First-principles data

Crystal & Space group & System & Theory & Remark & Result & expt. \\
\hline
Ti3TaNb2W3Al3 & Imm2 & biaxial ε_∥ = +2%, (001) plane & N12 & - & lowest ω_opt(Γ) (< 0 if imaginary) 85.74 cm-1 & - \\
Cu2HgTiS4 & I-42m & - & PBEsol & - & lowest ω_opt(Γ) (< 0 if imaginary) 42.48 cm-1 & - \\
Li3Sc3Ag3Al2Ga & Imm2 & under biaxial strain of +1% in the (001) plane, other dimensions fixed & PET-MAD-S 1.6 (machine-learned potential) & - & lowest ω_opt(Γ) (< 0 if imaginary) 52.56 cm-1 & - \\
Ta3Nb3As3Sb2P & C2 & biaxial ε_∥ = -1.5%, (001) plane & r2SCAN & - & lowest ω_opt(Γ) (< 0 if imaginary) 85.27 cm-1 & - \\
Ru5Pt3 & P-6m2 & - & PBEsol & - & lowest ω_opt(Γ) (< 0 if imaginary) 28.52 cm-1; phonon-limited basal-plane resistivity at 300 K 11.12 μΩ cm; e-ph resistivity at 300 K (I ∥ c) 29.17 μΩ cm; dimensionless electron–phonon coupling λ_el-ph 0.521; electron mean free path at 300 K 4.778 nm & - \\
CaFeCoP2 & I-4m2 & - & r2SCAN & doubtful: it relaxed to a cell whose proportions differ from the given one's by over 8% & lowest ω_opt(Γ) (< 0 if imaginary) 163.4 cm-1 & - \\
CuAgZnSiSTe3 & P1 & biaxial ε_∥ = -1.6%, (001) plane & HSE06 & - & lowest ω_opt(Γ) (< 0 if imaginary) 46.52 cm-1 & - \\
BaSrAuBi & F-43m & - & LDA & - & lowest ω_opt(Γ) (< 0 if imaginary) 37.61 cm-1 & - \\
Pb2Sn2S3Se & R-3m & -1.5% uniaxial strain along [0001] & PBEsol & - & lowest ω_opt(Γ) (< 0 if imaginary) 38.25 cm-1 & - \\
MoSTe & Cm & -1.5% strain applied along the [010] axis & r2SCAN+D3(BJ) & - & lowest ω_opt(Γ) (< 0 if imaginary) 81.57 cm-1 & - \\
aluminum monoselenide (AlSe) & R-3m & - & rev-vdW-DF2 & - & lowest ω_opt(Γ) (< 0 if imaginary) 62.88 cm-1; lattice thermal conductivity (κ_xx + κ_yy + κ_zz)/3 at 300 K 14.87 W/(m·K); in-plane (⊥ c) lattice thermal conductivity at 300 K 21.32 W/(m·K); κ_ph ∥ c at 300 K 1.984 W/(m·K); lattice thermal conductivity (κ_xx + κ_yy + κ_zz)/3 at 300 K with one isotope per element 16.07 W/(m·K) & - \\
Co6Zn3Si2Ge & Cmmm & biaxial ε_∥ = -1%, (001) plane & r2SCAN & - & lowest ω_opt(Γ) (< 0 if imaginary) 137.8 cm-1 & - \\
V6Pd2CuAu & Amm2 & -2% uniaxial strain along [001] & r2SCAN & - & lowest ω_opt(Γ) (< 0 if imaginary) 69.16 cm-1 & - \\
BeCd3TeS3 & R3m & lattice parameters set to BeHg3TeS3 values & HSE12 & - & lowest ω_opt(Γ) (< 0 if imaginary) 49.73 cm-1 & - \\
Lu4Si3GeO14 & Pm & - & r2SCAN & - & lowest ω_opt(Γ) (< 0 if imaginary) 82.48 cm-1; orientationally averaged electronic relative permittivity ε_r,∞ 3.236; long-wavelength index of refraction (isotropic average) 1.799 & - \\
ordered Si0.5Sn0.5 & P6_3mc & biaxial ε_∥ = +1%, (0001) plane & PBEsol & - & lowest ω_opt(Γ) (< 0 if imaginary) 46.33 cm-1 & - \\
Rb4Li2BiSb & Amm2 & +3% uniaxial strain along [001] & HSE12 & - & lowest ω_opt(Γ) (< 0 if imaginary) 42.41 cm-1 & - \\
SrMn2As2 & P-3m1 & on the lattice of SrMn2P2 & HISS & doubtful: it relaxed to a cell whose proportions differ from the given one's by over 8% & lowest ω_opt(Γ) (< 0 if imaginary) 101.8 cm-1 & - \\
SiO2 & C2 & - & r2SCAN & - & lowest ω_opt(Γ) (< 0 if imaginary) 49.06 cm-1; orientationally averaged electronic relative permittivity ε_r,∞ 1.976; long-wavelength index of refraction (isotropic average) 1.406 & SiO2 (amorphous): refractive index 1.45 (infrared); SiO2 (phase not stated): electronic permittivity 2.37 \\
C5H5BrNO4Re & P-1 & at 1 gigapascals & HSE06+D3(BJ) & - & lowest ω_opt(Γ) (< 0 if imaginary) 23.09 cm-1 & - \\
Ti2ZrS4Se2 & P3m1 & biaxial ε_∥ = +0.5%, (0001) plane & rVV10 & - & lowest ω_opt(Γ) (< 0 if imaginary) 24.67 cm-1 & - \\
Ba2Rh2Si & R-3m & - & PBEsol & - & lowest ω_opt(Γ) (< 0 if imaginary) 36.42 cm-1 & - \\
CuSbS & Pmn2_1 & - & HSE06 & - & lowest ω_opt(Γ) (< 0 if imaginary) 55.58 cm-1 & - \\
ordered GaTe0.125Se0.875 & P3m1 & - & r2SCAN+D3(BJ) & - & lowest ω_opt(Γ) (< 0 if imaginary) 11.92 cm-1 & - \\
TaPd2Ni & P4/mmm & under biaxial strain of -3.6% in the (001) plane, other dimensions fixed & vdW-DF2 & - & lowest ω_opt(Γ) (< 0 if imaginary) 103.9 cm-1 & - \\
Ir2Zn3 & P-3m1 & - & PET-OMat-S (machine-learned potential) & - & lowest ω_opt(Γ) (< 0 if imaginary) 86.91 cm-1 & - \\
MnCu4In & F-43m & +1% uniaxial strain along [110] & r2SCAN & - & lowest ω_opt(Γ) (< 0 if imaginary) 86.22 cm-1 & - \\
MgCdZnO3 & Imm2 & - & r2SCAN & - & lowest ω_opt(Γ) (< 0 if imaginary) 82.44 cm-1; lattice thermal conductivity (κ_xx + κ_yy + κ_zz)/3 at 300 K 18.91 W/(m·K); lattice thermal conductivity (κ_xx + κ_yy + κ_zz)/3 at 300 K with one isotope per element 20.03 W/(m·K) & - \\
Mg3AuN & Pm-3m & - & HSE06 & - & lowest ω_opt(Γ) (< 0 if imaginary) 117.9 cm-1 & - \\
In3Al2NAs4 & R3m & - & PET-OMAD-S (machine-learned potential) & - & lowest ω_opt(Γ) (< 0 if imaginary) 31.10 cm-1 & - \\
TiAu4Ag & C2/m & - & r2SCAN & - & lowest ω_opt(Γ) (< 0 if imaginary) 22.96 cm-1 & - \\
ordered In0.25Ga0.75P & P3m1 & - & PBEsol & - & lowest ω_opt(Γ) (< 0 if imaginary) 50.47 cm-1 & - \\